First-principles data

- LaO8RbW2 [C2/m], Ba(Rb) center: r2SCAN with HSE06 band edges (remark: further charges may be stable) FWHM at 300 K of the luminescence from hole capture by a centre of charge 0 0.69 eV